## CaNi3(CO3)4 (space group R32)
r2SCAN+U results
heat of formation: -1.74 eV atom⁻¹

## La7Pt4Au (space group Cm)
r2SCAN meta-GGA results
heat of formation: -0.99 eV atom⁻¹

## Bi2PtPd4 (space group No. 12)
r2SCAN meta-GGA results
heat of formation: -0.18 eV atom⁻¹

## RhRaP (space group No. 198)
r2SCAN meta-GGA results
heat of formation: -0.99 eV atom⁻¹

## poitevinite (CuSO4·H2O)
r2SCAN+U results
heat of formation: -1.28 eV atom⁻¹
experiment: formation enthalpy = -1085.8 kJ/mol for CuSO4(H2O), or -1.2504 eV/atom

## MnNaCl4 (space group No. 15)
r2SCAN+U+rVV10 results
heat of formation: -1.52 eV atom⁻¹

## Zr5Si3O (space group No. 193)
r2SCAN meta-GGA results
heat of formation: -1.39 eV atom⁻¹

## Rb7Sc15S18 (space group R-3)
GGA-PBEsol results
heat of formation: -1.70 eV atom⁻¹